compound; space group; method; result
Cs2F6RbSb; R3, #146; r²SCAN; "unit cell volume (hexagonal axes) 665.5 Å³; number of atoms in the cell 30; volume per atom 22.18 Å³"
W; Im-3m, #229; BLYP; "unit cell volume 33.32 Å³; number of atoms in the cell 2"